Computed values

* KGa3 (space group I-4m2): DFT (r2SCAN) first moment of the normalized potassium partial phonon density of states 98 cm^-1, first moment of the normalized gallium partial phonon density of states 140 cm^-1
* Mg₂Pd₃Sb₂ (space group R3m): DFT (r2SCAN) ε_1 at 633 nm 2.7, Im(ε) at 633 nm 5.3
* Im-3m Li(100) on P-3m1 PtTe2(0001): r²SCAN+rVV10 work of interfacial separation 1.31 J/m^2, minimum atom–atom distance between film and substrate 2.56 angstrom, work function difference (film minus the substrate) -1.50 eV
* LiNbO3-type GeO₃Zn, at a temperature of 600 K: DFT (r2SCAN) median mean free path Λ of thermal energy carriers 19 nm, median heat-carrier speed 3.8 km/s, median phonon scattering time for heat-carrying modes 4.7 ps
* amorphous SiBON (23 at.% Si, 16.7 at.% B, 38.6 at.% O and 21.7 at.% N): r²SCAN+rVV10 (remark: a learned potential made the glass) harmonic vibrational heat capacity per unit mass at 500 K 1.06 kJ/(kg K), harmonic vibrational heat capacity per unit mass at 600 K 1.14 kJ/(kg K)
* CaO₃Ti (space group P2₁/c), at a temperature of 600 K: DFT (r2SCAN) third- to second-order force ratio F_3/F_2 in percent at classical thermal displacements 20, four-phonon scattering as a percentage of all scattering of heat-carrying phonons 13, Wigner coherence term as a percentage of total κ_L 35
* monoclinic Al₂O₃(100)/CoAsS(010) heterojunction: r²SCAN+rVV10 with HSE06 band edges E_v(film) - E_v(substrate) -1.66 eV, E_c(film) - E_c(substrate) 3.20 eV
* AlCoMnPt (space group F4̄3m): RPA@PBEsol (remark: doubtful: it includes the strain energy of another functional's geometry) enthalpy of formation -0.60 eV per atom
* Hf₂MoSi₂Ta (space group Pmc2₁), neutral Mo-on-Hf antisite (9-fold site), 24 atoms/cell: HSEsol D(E) averaged from about 0.4 eV below to about 0.4 eV above E_F 0.285 states/eV per atom
* Cl₆PuRbSr (space group P3̄1c): r²SCAN+rVV10 enthalpy of formation -2.56 eV per atom
* Na6CrP4 (space group P63mc): DFT (r2SCAN) volume per atom 22.3 Å³/atom
* CoNZn₃ (space group P4/mmm): DFT (PBEsol) volume per atom 12.3 Å³/atom
* amorphous titanium niobium oxide (Nb/(Ti+Nb) = 0.28): r²SCAN+rVV10 (remark: a learned potential made the glass) amorphous limit of thermal conductivity (Cahill–Pohl) at room temperature 1.1 W/(m·K), high-temperature minimum thermal conductivity (Cahill model) 1.3 W/(m·K), longitudinal speed of sound 5.79 km/s, shear wave velocity 3.09 km/s
* 4H-SiC covered by a-Al₀.₅Ta₀.₅O₁.₂₂N₀.₅₂: r²SCAN with hybrid band edges (remark: a learned potential made the glass) E_v(semiconductor) - E_v(insulator) 1.476 eV
* BeHg₂Te₃ (space group Cmc2₁): r²SCAN+rVV10 1D u_rms(Hg) at 0 K 0.046 angstrom, 1D u_rms(Be) at 0 K 0.073 angstrom, 1D u_rms(Te) at 0 K 0.041 angstrom
* Sn2SeS3 (space group Cm): r²SCAN+rVV10 tin 5s occupation number per atom 1.2, occupied Sn 5s band center relative to the valence band maximum -7.58 eV, tin 5p occupation number per atom 2.0, selenium 4p occupation number per atom 4.4, occupied Se 4p band center relative to the valence band maximum -1.79 eV, sulfur 3p occupation number per atom 4.5
* Dy2NpN4 (space group Pbam): DFT (r2SCAN) E(VB) − E(VB−1) in the spin channel of the valence-band maximum 0.00 eV
* B₂CaInO₆ (space group R3̄): hybrid DFT (HSE06) calculated energy gap for one spin direction 6.38 eV
* Ti3AuN (space group Pm-3m): DFT (r2SCAN) saturation magnetisation μ_0M_s 0.20 T, spin polarization P at the Fermi energy 64 %
* GeO₅Sr₃ (space group P4/ncc): DFT (r2SCAN) main component V_zz of the EFG tensor at Ge -3.02 ×10²¹ V/m², η_Q(Ge) 0.00, magnitude of C_Q(Ge) 14.3 MHz, highest ν_NQR(Ge) 2.39 MHz
* SnTa₅ (space group Cmmm): DFT (r2SCAN) B_0 193 GPa
* Ge₂NpPd₂ (space group I4/mmm), (100) surface, 4.1 Å thick film: DFT (r2SCAN) net magnetization 0.83 μB per atom
* FeCoGa2 (space group P4/mmm): DFT (r2SCAN) minimum cobalt–gallium bond distance d_min 2.47 angstrom, minimum iron–gallium bond distance d_min 2.57 angstrom
* AgF₇Ir (space group Pnma): r²SCAN shifted to the HSE06 gap refractive index extrapolated to infinite wavelength 2.25, ε_∞ 5.05, double refraction at long wavelengths 0.661, Δn at 589 nm 4.861, E_onset (direct absorption, α = 1/μm) 1.57 eV
* BaO₈P₂Si (space group C2/m): DFT (r2SCAN) electron–LO-phonon coupling constant α_e 2.83, binding energy of the electron polaron 184 meV, electron effective mass including polaronic renormalisation 0.95 m0, mean LO phonon frequency ω_LO 63 meV
* AlInS₂Te (space group Cm): DFT (LDA) (remark: doubtful: it includes the strain energy of another functional's geometry) enthalpy of formation -0.64 eV per atom
* MgNdPt (space group P6̄2m), (112̄0) surface, terminated by a half-occupied layer of Mg over 2 Mg: DFT (r2SCAN) WF 3.32 eV
* Bi2PdO4 (space group P4/ncc), electrons: r²SCAN + SOC (remark: The undoped crystal's own electrons and holes change the coefficient by 10 μV/K or more up to 10¹⁹ per cm³ at 300 K, up to 10²⁰ at 600 K and up to 10²⁰ at 900 K, and the second set's often at heavier doping and lower temperature too. Those values, of which some even have their sign reversed, hang on the gap, and on giving electrons and holes the same relaxation time. r2SCAN usually makes a gap too narrow. HSE06 gives these bands a gap of 1.43 eV) Seebeck coefficient at 900 K and a carrier concentration of 1e+18 cm⁻³ 7 uV/K, Seebeck coefficient at 900 K and a carrier concentration of 1e+19 cm⁻³ -6 uV/K, Seebeck coefficient at 900 K and a carrier concentration of 1e+20 cm⁻³ -108 uV/K, Seebeck coefficient at 900 K and a carrier concentration of 1e+21 cm⁻³ -96 uV/K
* Bi₂ClO₄Pr (space group P4/mmm): r²SCAN + SOC intrinsic electrical conductivity in the a direction divided by the relaxation time at 900 K 0.00075 ×10¹⁸ per Ω m s, undoped conductivity σ along lattice vector c divided by scattering time τ at 900 K 0.00032 ×10¹⁸ per Ω m s
* Hf₃Mn₂Rh (space group P4/mmm): DFT (r2SCAN) Hf 5d PDOS at E_F (states/eV/Hf atom) 0.22, Mn 3d PDOS at E_F (states/eV/Mn atom) 1.17, Rh 4d PDOS at E_F (states/eV/Rh atom) 0.39
* löllingite (As₂Fe), P substituting for As, under the most favorable growth conditions for the defect: r²SCAN with HSE06 band edges formation energy with the Fermi level at midgap 0.20 eV
* AuIn₂La₃ (space group P4/mmm): DFT (r2SCAN) volume per atom 29.5 Å³/atom